At the r2SCAN+rVV10 level, amorphous Sb43Ge26Te31 (remark: a learned potential made the glass; this method failed its lab check; its conductivities tend to be low) shows an Allen–Feldman thermal conductivity κ_AF at 300 K of 0.165 W/(m K) and a 300 K thermal diffusivity of 0.130 mm²/s.

At the r2SCAN+rVV10 level, amorphous Hf60La40 oxynitride with 17% N (remark: a learned potential made the glass; this method failed its lab check; its conductivities tend to be low) shows an Allen–Feldman thermal conductivity κ_AF at 300 K of 0.766 W/(m K) and a 300 K thermal diffusivity of 0.332 mm²/s.

At the r2SCAN+rVV10 level, amorphous Hf78Si22 oxynitride with 50% N (remark: a learned potential made the glass; this method failed its lab check; its conductivities tend to be low) shows an Allen–Feldman thermal conductivity κ_AF at 300 K of 0.713 W/(m K) and a 300 K thermal diffusivity of 0.305 mm²/s.

At the r2SCAN+rVV10 level, amorphous hafnium silicon lanthanum oxide (Hf0.58Si0.24La0.18O1.91) (remark: a learned potential made the glass; this method failed its lab check; its conductivities tend to be low) shows an Allen–Feldman thermal conductivity κ_AF at 300 K of 0.695 W/(m K) and a 300 K thermal diffusivity of 0.303 mm²/s.

At the r2SCAN+rVV10 level, amorphous Se-Sb-Ge-P (31 at.% Sb, 23 at.% Ge and 7 at.% P, balance Se) (remark: a learned potential made the glass; this method failed its lab check; its conductivities tend to be low) shows an Allen–Feldman thermal conductivity κ_AF at 300 K of 0.176 W/(m K) and a 300 K thermal diffusivity of 0.125 mm²/s.

At the r2SCAN+rVV10 level, amorphous AlSiON (18.8 at.% Al, 18.8 at.% Si, 56.2 at.% O and 6.2 at.% N) (remark: a learned potential made the glass; this method failed its lab check; its conductivities tend to be low) shows an Allen–Feldman thermal conductivity κ_AF at 300 K of 1.12 W/(m K) and a 300 K thermal diffusivity of 0.538 mm²/s.

At the r2SCAN+rVV10 level, amorphous Si0.105C0.895:H (5 at.% H, 2.803 g/cm3) (remark: a learned potential made the glass; this method failed its lab check; its conductivities tend to be low) shows an Allen–Feldman thermal conductivity κ_AF at 300 K of 1.53 W/(m K) and a 300 K thermal diffusivity of 0.755 mm²/s.

At the r2SCAN+rVV10 level, amorphous As-S-Se (33 at.% S and 31 at.% Se, balance As) (remark: a learned potential made the glass; this method failed its lab check; its conductivities tend to be low) shows an Allen–Feldman thermal conductivity κ_AF at 300 K of 0.155 W/(m K) and a 300 K thermal diffusivity of 0.112 mm²/s.

At the r2SCAN+rVV10 level, amorphous As42Te58 (remark: a learned potential made the glass; this method failed its lab check; its conductivities tend to be low) shows an Allen–Feldman thermal conductivity κ_AF at 300 K of 0.132 W/(m K) and a 300 K thermal diffusivity of 0.106 mm²/s.

At the r2SCAN+rVV10 level, amorphous LaMgON (32.7 at.% La, 10.9 at.% Mg, 49 at.% O and 7.3 at.% N) (remark: a learned potential made the glass; this method failed its lab check; its conductivities tend to be low) shows an Allen–Feldman thermal conductivity κ_AF at 300 K of 0.741 W/(m K) and a 300 K thermal diffusivity of 0.351 mm²/s.

At the r2SCAN+rVV10 level, amorphous zirconium tantalum titanium oxide (Zr0.58Ta0.36Ti0.06O2.18) (remark: a learned potential made the glass; this method failed its lab check; its conductivities tend to be low) shows an Allen–Feldman thermal conductivity κ_AF at 300 K of 0.883 W/(m K) and a 300 K thermal diffusivity of 0.365 mm²/s.

At the r2SCAN+rVV10 level, amorphous Ti-Zr-O (cation ratio Ti:Zr = 60:40) (remark: a learned potential made the glass; this method failed its lab check; its conductivities tend to be low) shows an Allen–Feldman thermal conductivity κ_AF at 300 K of 1.12 W/(m K) and a 300 K thermal diffusivity of 0.426 mm²/s.

At the r2SCAN+rVV10 level, amorphous zirconium titanium niobium oxide (Zr0.5Ti0.39Nb0.11O2.055) (remark: a learned potential made the glass; this method failed its lab check; its conductivities tend to be low) shows an Allen–Feldman thermal conductivity κ_AF at 300 K of 1.05 W/(m K) and a 300 K thermal diffusivity of 0.417 mm²/s.

According to r2SCAN+rVV10, amorphous tantalum bismuth titanium oxide (Ta0.5Bi0.34Ti0.16O2.08) (remark: a learned potential made the glass; this method failed its lab check; its conductivities tend to be low) has an Allen–Feldman thermal conductivity κ_AF at 300 K of 0.657 W/(m K) and a 300 K thermal diffusivity of 0.292 mm²/s.

According to r2SCAN+rVV10, amorphous lanthanum aluminum titanium oxide (La0.53Al0.31Ti0.16O1.58) (remark: a learned potential made the glass; this method failed its lab check; its conductivities tend to be low) has an Allen–Feldman thermal conductivity κ_AF at 300 K of 0.748 W/(m K) and a 300 K thermal diffusivity of 0.343 mm²/s.

At the r2SCAN+rVV10 level, amorphous tantalum lanthanum oxide (Ta0.57La0.43O2.07) (remark: a learned potential made the glass; this method failed its lab check; its conductivities tend to be low) shows an Allen–Feldman thermal conductivity κ_AF at 300 K of 0.665 W/(m K) and a 300 K thermal diffusivity of 0.304 mm²/s.